First-principles data

| formula | symmetry | theory | result |
|---|---|---|---|
| Sr2SnO3Se | Ama2 | r2SCAN+rVV10 | volume of the conventional unit cell (Z = 4) 568.0 Å³ |
| In2Ga3AlAs6 | P3m1 | PET-MAD-S 1.6 (machine-learned potential) | cell volume 296.4 Å³; number of formula units Z 1 |